Ag2LaSrGe2 [P-3m1] by hybrid DFT (HSE06) (remark: doubtful: it relaxed to a cell whose proportions differ from the given one's by over 8%) => unit cell volume (Z = 1) 149.2 Å³, volume per atom 24.87 Å³
Bi2Pd3Hf3Sb [P-6] by PET-OMat-S (machine-learned potential) => unit cell volume (Z = 1) 188.0 Å³
V3Ga4 [P4/nmm] by DFT (r2SCAN) => unit cell volume (Z = 4) 416.4 Å³, volume per atom 14.87 Å³
Sn3PdLa3Ge2 [P-62m] by PET-MAD-S 1.6 (machine-learned potential) => unit cell volume (Z = 1) 228.0 Å³, volume per atom 25.34 Å³
PbSrSiO4 [P2_12_12_1] by DFT (r2SCAN) => unit cell volume 410.5 Å³, number of formula units Z 4
InYNa2O4 [P2/m] by WC => unit cell volume (8 atoms) 105.7 Å³
B2 MgLi [Pm-3m] by DFT (LDA) => unit cell volume 37.75 Å³, number of atoms in the cell 2, volume per atom 18.88 Å³
Fe4CoNi2 [R-3m] by EAM (force field) => unit cell volume (hexagonal axes) 242.1 Å³, number of atoms in the cell 21